DFT results

At the r²SCAN level, magnesium palladium arsenide (MgPd$_{2}$As) (Pnma, no. 62) shows a cell volume (Z = 4) of 266.4 Å³.

According to PBEsol, K3ZnCl5 (I4/mcm) has a unit cell volume (Z = 4) of 974.5 Å³ and a volume per atom of 27.07 Å³.

According to r²SCAN, titanium tin oxide (TiSnO$_{4}$) (Pc, no. 7) has a conventional cell volume (Z = 2) of 135.7 Å³ and a volume per atom of 11.31 Å³.

According to PBEsol, CuNi3Sn3 (Cm) has a volume of the unit cell of 228.7 Å³, a number of atoms in the cell of 14 and a volume per atom of 16.34 Å³.

According to r²SCAN, nickel platinum telluride (Ni$_{7}$Pt$_{4}$Te) (P4/mmm, no. 123) has a unit cell volume of 155.8 Å³ and a number of atoms in the cell of 12.

According to r²SCAN, magnesium zinc lead arsenide (MgZnPb$_{2}$As$_{4}$) (I-4, no. 82) has a conventional cell volume of 446.8 Å³, a number of formula units Z of 2 and a volume per atom of 27.92 Å³.

At the r²SCAN level, hafnium silicide (Hf$_{3}$Si$_{2}$) (P4/mbm, no. 127) shows a unit-cell volume (Z = 2) of 179.4 Å³.

At the r²SCAN level, ZrTiGe (P-62m) shows a volume of the unit cell of 163.0 Å³ and a number of atoms in the cell of 9.

According to r²SCAN+U, orthorhombic sodium manganese dioxide has a unit cell volume (Z = 2) of 86.24 Å³ and a volume per atom of 10.78 Å³.

According to r²SCAN+rVV10, copper zinc oxide (Cu$_{18}$Zn$_{2}$O$_{15}$) (I4$_{1}$/a, no. 88) has a cell volume V (140 atoms) of 1658 Å³ and a volume per atom of 11.84 Å³.

At the MACE-MPA-0 (machine-learned potential) level, Zn$_{7}$Se$_{6}$Te (R3m, no. 160) shows a cell volume V (hexagonal axes, 42 atoms) of 1032 Å³ and a volume per atom of 24.57 Å³.

At the r²SCAN level, NiCu (P-6m2) shows a unit cell volume of 21.74 Å³ and a number of atoms in the cell of 2.

According to HSE06+D3, CH$_{3}$N$_{3}$O$_{2}$S (P-1, no. 2) has a unit cell volume of 228.3 Å³, a number of formula units Z of 2 and a volume per atom of 11.41 Å³.

At the r²SCAN+rVV10 level, Cs$_{2}$SiCl$_{5}$F (I4mm, no. 107) shows a unit-cell volume (Z = 2) of 500.0 Å³.

According to r²SCAN+rVV10, intermetallic Ir$_{2}$PtNi (I-4m2, no. 119) has a volume of the unit cell (Z = 2) of 107.7 Å³ and a volume per atom of 13.46 Å³.

According to PBE, ThCr2Si2-type LaCo2P2 (I4/mmm) has a unit cell volume (10 atoms) of 160.0 Å³ and a volume per atom of 16.00 Å³.

According to PBEsol, intermetallic Cu$_{3}$Ni$_{3}$Cd$_{2}$ (Pmmm, no. 47) has a cell volume V (8 atoms) of 101.9 Å³.

According to PBE, Ti4CrFe2Co (R3m) has a volume of the unit cell (hexagonal axes) of 314.9 Å³, a number of formula units Z of 3 and a volume per atom of 13.12 Å³.

According to r²SCAN, CsSeO$_{3}$F (P2$_{1}$/c, no. 14) has a unit-cell volume of 481.0 Å³ and a number of formula units Z of 4.

At the PBE level, yttrium platinum telluride (Y$_{2}$PtTe$_{2}$) (P-3m1, no. 164) shows a volume of the unit cell of 169.7 Å³ and a number of atoms in the cell of 5.

According to r²SCAN+rVV10, In$_{2}$AgAsS$_{2}$ (Cc, no. 9) has a conventional cell volume (Z = 4) of 613.2 Å³.

At the r²SCAN level, zinc-blende magnesium telluride shows a volume of the unit cell of 270.3 Å³ and a number of formula units Z of 4.

According to r²SCAN, La2LuAl (P4/mmm) has a cell volume (4 atoms) of 116.3 Å³.

According to r²SCAN, intermetallic Pr$_{2}$Dy$_{3}$Au$_{4}$ (P6$_{3}$/mcm, no. 193) has a volume of the conventional unit cell (18 atoms) of 472.1 Å³ and a volume per atom of 26.23 Å³.

According to r²SCAN, intermetallic La$_{2}$IrPt$_{3}$Sn$_{4}$ (P-4m2, no. 115) has a volume of the unit cell of 225.0 Å³ and a number of formula units Z of 1.

According to r²SCAN, WCrCoCaSe$_{6}$ (P-1, no. 2) has a unit-cell volume (Z = 4) of 909.6 Å³.

At the r²SCAN+rVV10 level, CaSO$_{4}$·2H$_{2}$O (C2/c, no. 15) shows a unit cell volume (48 atoms) of 478.6 Å³.

According to r²SCAN, intermetallic VPd$_{2}$Zn (Cmmm, no. 65) has a volume of the conventional unit cell (Z = 2) of 111.2 Å³.

According to r²SCAN, sodium zirconium antimonide (NaZrSb) (P4/nmm, no. 129) has a unit-cell volume of 164.1 Å³ and a number of formula units Z of 2.

At the MS-B86bl level, YLaCN$_{2}$O$_{2}$ (P3m1, no. 156) (remark: doubtful: the cell isn't fully relaxed) shows a volume of the conventional unit cell of 108.6 Å³ and a number of formula units Z of 1.

At the r²SCAN level, Ba$_{2}$SiO$_{6}$C (P1, no. 1) shows a conventional cell volume of 320.4 Å³ and a number of atoms in the cell of 20.

According to PBE, intermetallic V$_{3}$Re (Pm-3n, no. 223) has a conventional cell volume (8 atoms) of 111.4 Å³.